Simulation summary

Q: What does vdW-DF-cx give for CaMgSe2 (P4/mmm, #123)?
A: The cell volume V is 94.47 Å³ and the number of formula units Z is 1.

Q: What does DFT (PBE) give for Ge2TeSe (R3m, #160)?
A: The cell volume (hexagonal axes) is 620.8 Å³ and the number of formula units Z is 6.